Computed values

When a tetragonal praseodymium oxybromide (001)/tetragonal Sr4P2O (001) junction is calculated with r2SCAN+rVV10 with HSE06 band edges (remark: 4f levels left out), the valence offset (film less substrate) is -3.81 eV and the conduction offset (film less substrate) is -0.34 eV.

When Pm-3m RbAu(100) on P3121 Te(10-10) is calculated with r2SCAN+rVV10 with HSE06 band edges, the valence offset (film less substrate) is -0.145 eV and the conduction offset (film less substrate) is -0.376 eV.

When a cubic sodium bromide (100)/cubic zinc selenide (110) junction is calculated with r2SCAN+rVV10 with HSE06 band edges, the valence offset (film less substrate) is -1.45 eV and the conduction offset (film less substrate) is 1.54 eV.

We ran r2SCAN+rVV10 with HSE06 band edges on a trigonal magnesium bromide (0001)/cubic rubidium sulfide (111) junction and found that its valence offset (film less substrate) is -4.17 eV and its conduction offset (film less substrate) is -1.67 eV.

When a cubic MgSe2 (110)/hexagonal molybdenum ditelluride (0001) junction is calculated with r2SCAN+rVV10 with HSE06 band edges, the valence offset (film less substrate) is -0.714 eV and the conduction offset (film less substrate) is 0.743 eV.

When P42/mnm SnO2(101) on Pnma Mg2SiO4(100) is calculated with r2SCAN+rVV10 with HSE06 band edges, the valence offset (film less substrate) is 0.11 eV and the conduction offset (film less substrate) is -3.81 eV.

When a cubic TiPtGe (110)/cubic barium magnesium tungstate (110) junction is calculated with r2SCAN+rVV10 with HSE06 band edges, the valence offset (film less substrate) is 3.81 eV and the conduction offset (film less substrate) is 1.02 eV.

When a tetragonal magnesium silicon arsenide (110)/tetragonal Si3Ge (210) [diamond structure (310)] junction is calculated with r2SCAN+rVV10 with HSE06 band edges, the valence offset (film less substrate) is -0.845 eV and the conduction offset (film less substrate) is 0.0863 eV.